According to r²SCAN, ZnLaGe2 (space group P21/m, no. 11) has a shortest Zn–Ge distance of 2.44 Å and a shortest La–Ge distance of 3.17 Å.
According to r2SCAN+rVV10, the tetragonal Mn3Ga(112)/tetragonal Ag4SiO4(110) interface has a d_min (film–substrate) of 1.97 Å and a potential step due to the interface dipole of 0.62 eV.
According to LDA+SOC, Kr (space group Im-3m, no. 229) (remark: doubtful) has a hole eff. mass (directional harmonic avg.) of 2.691 mₑ.
According to r²SCAN, Al4Ge3 (space group I-4m2, no. 119) has a density ρ of 3.55 g/cc, an energy relative to competing phases of 70 meV/atom, a cohesive energy of 3.64 eV per atom and a density of states at the Fermi level of 0.20 per eV per atom.
According to HSE06 with spin–orbit coupling, hole carriers in PbTe (space group P63/mmc, no. 194) has a max. power factor/τ (T = 600 K) of 84 ×10¹⁰ W/(m K² s) and a max. power factor/τ (T = 900 K) of 130 ×10¹⁰ W/(m K² s).
At the r²SCAN level, Mg3IrIn3 (space group P63/mmc) shows a magnitude of e²qQ/h at the In site of 122 MHz and a maximum indium nuclear quadrupole resonance (NQR) frequency of 20.0 MHz.
According to r²SCAN, ZrHfN2 (space group P4/mmm, no. 123) has a mean atomic volume of 12 A^3/atom.
At the DFT-LDA level, Ru2CuAl3 (space group P4/mmm) shows a mean atomic volume of 13 A^3/atom.